Q: What does DFT-r2SCAN give for LaNi5Si2 (Immm)?
A: The bulk modulus is 145 GPa.

Q: What does DFT-r2SCAN give for gamma′-Ni3Al (Pm-3m)?
A: The net moment is 0.23 μB per atom.
In the lab, it shows a saturation moment per atom of 0.0575 μB (L12).